First-principles data

Ba5Sb2O2 (C2/m)
functional: r2SCAN+rVV10
electron effective mass m*: 0.96 m_0

BiCu2Ba2Sb (P-4m2)
functional: DFT-HSE06
remark: doubtful
electron effective mass m*: 0.28 m_0

Sr4As2BrI (R-3m)
functional: r2SCAN+SOC
electron effective mass m*: 0.44 m_0

AlScLi2O4 (I-42m)
functional: mBJ
electron effective mass m*: 3.40 m_0

PbSn3Cs4Br12 (I4/m)
functional: DFT-PBEsol
electron effective mass m*: 0.14 m_0

C6H6N4O2 (P-1)
functional: rVV10
remark: doubtful: the cell isn't fully relaxed
electron effective mass m*: 2.77 m_0

WCrInScO8 (P3m1)
functional: DFT-r2SCAN
remark: doubtful
electron effective mass m*: 2.40 m_0

ScRbS2O8 (P-3m1)
functional: TASK
remark: doubtful
electron effective mass m*: 1.57 m_0

Mg2Sr2As3 (C2/m)
functional: r2SCAN+rVV10
electron effective mass m*: 0.57 m_0

Cs2CaTe2O6 (R-3m)
functional: DFT-r2SCAN
electron effective mass m*: 2.10 m_0

VPbKBr6 (P-31c)
functional: r2SCAN+U+rVV10
electron effective mass m*: 16.00 m_0

Al4InAsP4 (Imm2)
functional: DFT-r2SCAN
electron effective mass m*: 0.34 m_0

Ti2PaScO8 (I-4)
functional: DFT-r2SCAN
electron effective mass m*: 10.00 m_0

P4O7 (P21/c)
functional: r2SCAN+rVV10
electron effective mass m*: 1.90 m_0

Sr4P2O (Cmce)
functional: r2SCAN+rVV10
electron effective mass m*: 0.36 m_0

ZrHf4S6Se4 (P3m1), at 0.5 GPa
functional: DFT-r2SCAN
electron effective mass m*: 0.61 m_0

HgRbCsTe (F-43m)
functional: SCAN
electron effective mass m*: 0.35 m_0

ScCuSrS3 (Cmcm)
functional: DFT-r2SCAN
electron effective mass m*: 0.80 m_0

RbNbO9S2 (Pnma)
functional: DFT-r2SCAN
electron effective mass m*: 1.80 m_0

TaMg2N3 (Cmc21)
functional: DFT-r2SCAN
electron effective mass m*: 0.98 m_0

monoclinic TaBiBa2O6
functional: DFT-r2SCAN
electron effective mass m*: 0.56 m_0

MgCd4Zn2Te7 (Imm2), +2% uniaxial strain along [100], other dimensions held
functional: DFT-PBEsol
electron effective mass m*: 0.08 m_0

Rb2AsF5 (I4mm)
functional: DFT-r2SCAN
remark: doubtful
electron effective mass m*: 2.89 m_0

C8H8Cl2N4 (P-1)
functional: r2SCAN+rVV10
electron effective mass m*: 4.00 m_0

TlLaS2 (R-3m)
functional: DFT-PBEsol
electron effective mass m*: 1.07 m_0

Ag5FCl4 (I4/mmm)
functional: WC
electron effective mass m*: 0.29 m_0

Mg3HfTi2N6 (C2/m)
functional: DFT-r2SCAN
remark: doubtful
electron effective mass m*: 0.44 m_0

Te2I (Pnma)
functional: r2SCAN+rVV10
electron effective mass m*: 0.27 m_0

C2H4N2O2 (P21/c)
functional: HSE06+D3
electron effective mass m*: 1.26 m_0

Ag3SiF7 (Cm)
functional: DFT-r2SCAN
electron effective mass m*: 0.62 m_0

AgLa2F8 (C2/m)
functional: DFT-r2SCAN
electron effective mass m*: 12.00 m_0

CaCeReH6 (F-43m)
functional: DFT-r2SCAN
electron effective mass m*: 40.00 m_0